{"compound": "tetragonal RhSrAsF", "space_group": "P4/nmm", "method": "r2SCAN meta-GGA", "D(EF) [per eV per atom]": 0.33}
{"compound": "B20 BeAu", "method": "r2SCAN meta-GGA", "D(EF) [per eV per atom]": 0.27}
{"compound": "CaY2Ni9", "space_group": "R3m", "method": "r2SCAN meta-GGA", "D(EF) [per eV per atom]": 0.71}
{"compound": "tetragonal GaMgLa2", "space_group": "P4/mmm", "method": "r2SCAN meta-GGA", "D(EF) [per eV per atom]": 1.11}
{"compound": "tetragonal NiCu2Ge", "space_group": "I4/mmm", "method": "r2SCAN meta-GGA", "D(EF) [per eV per atom]": 0.34}
{"compound": "Ta2Cr3Al", "space_group": "R-3m", "method": "r2SCAN meta-GGA", "D(EF) [per eV per atom]": 0.56}
{"compound": "cubic GaFeRh2", "space_group": "Fm-3m", "method": "r2SCAN meta-GGA", "D(EF) [per eV per atom]": 0.98}
{"compound": "cubic GaRhGe", "space_group": "F-43m", "method": "r2SCAN meta-GGA", "D(EF) [per eV per atom]": 0.55}
{"compound": "monoclinic ordered CuSiAs0.5P1.5", "space_group": "C2", "method": "r2SCAN meta-GGA", "D(EF) [per eV per atom]": 0.52}
{"compound": "C15 Rh2Y", "method": "r2SCAN meta-GGA", "D(EF) [per eV per atom]": 0.48}
{"compound": "Pt2CuGe4", "space_group": "R-3m", "method": "r2SCAN meta-GGA", "D(EF) [per eV per atom]": 0.36}
{"compound": "orthorhombic Ti2Si3", "space_group": "Fmmm", "method": "r2SCAN meta-GGA", "D(EF) [per eV per atom]": 0.21}
{"compound": "monoclinic MoWV", "space_group": "C2/m", "method": "r2SCAN meta-GGA", "D(EF) [per eV per atom]": 0.50}
{"compound": "Au2GaSn8", "space_group": "C2/m", "method": "r2SCAN meta-GGA", "D(EF) [per eV per atom]": 0.40}
{"compound": "Ag5ZnGa4", "space_group": "C2/m", "method": "r2SCAN meta-GGA", "D(EF) [per eV per atom]": 0.29}
{"compound": "Dy4NiGa12", "space_group": "Im-3m", "method": "r2SCAN meta-GGA", "D(EF) [per eV per atom]": 0.17}
{"compound": "orthorhombic Sn2MnS4", "space_group": "Imma", "method": "r2SCAN meta-GGA", "D(EF) [per eV per atom]": 0.35}
{"compound": "orthorhombic Au2Pd5Y", "space_group": "Pbam", "method": "r2SCAN meta-GGA", "D(EF) [per eV per atom]": 0.28}
{"compound": "tetragonal InCu2Bi2O4Se2", "space_group": "I4/mmm", "method": "r²SCAN+rVV10", "D(EF) [per eV per atom]": 0.19}
{"compound": "orthorhombic La2GeAs", "space_group": "Cmcm", "method": "r²SCAN+rVV10", "D(EF) [per eV per atom]": 0.41}
{"compound": "Y2IrPdIn4", "space_group": "Amm2", "method": "r2SCAN meta-GGA", "D(EF) [per eV per atom]": 0.52}
{"compound": "monoclinic TiSc5N6", "space_group": "C2/m", "method": "r2SCAN meta-GGA", "D(EF) [per eV per atom]": 0.14}
{"compound": "MgTa5Ru6", "space_group": "Immm", "method": "r2SCAN meta-GGA", "D(EF) [per eV per atom]": 0.79}
{"compound": "orthorhombic NpTe3", "space_group": "Cmcm", "method": "r²SCAN+rVV10", "D(EF) [per eV per atom]": 0.28}
{"compound": "orthorhombic IrFeLa2Si4", "space_group": "Amm2", "method": "r2SCAN meta-GGA", "D(EF) [per eV per atom]": 0.45}
{"compound": "tetragonal Rh2SrAs2", "space_group": "P4/nmm", "method": "r2SCAN meta-GGA", "D(EF) [per eV per atom]": 0.51}
{"compound": "monoclinic V5LiCl12", "space_group": "C2/m", "method": "r²SCAN+U+rVV10", "D(EF) [per eV per atom]": 0.36}
{"compound": "tetragonal ZnPd2Zr2", "space_group": "P4/mbm", "method": "r2SCAN meta-GGA", "D(EF) [per eV per atom]": 0.73}
{"compound": "tetragonal Ga4Pd3Ba2Ge", "space_group": "P-4m2", "method": "r2SCAN meta-GGA", "D(EF) [per eV per atom]": 0.52}
{"compound": "rhombohedral PtIr2Sc4", "space_group": "R-3m", "method": "r2SCAN meta-GGA", "D(EF) [per eV per atom]": 0.50}
{"compound": "tetragonal Pt4Pd3Fe", "space_group": "I4/mmm", "method": "r2SCAN meta-GGA", "D(EF) [per eV per atom]": 0.65}
{"compound": "tetragonal BiZr3", "space_group": "I-4", "method": "r2SCAN meta-GGA", "D(EF) [per eV per atom]": 0.59}